First-principles data

When Y4ZnC2Bi (P-6m2) is calculated with r2SCAN, the bulk modulus B is 77 GPa.

We ran r2SCAN on orthorhombic YSc₂O₄ (Cmcm) and found that its bulk modulus B is 184 GPa.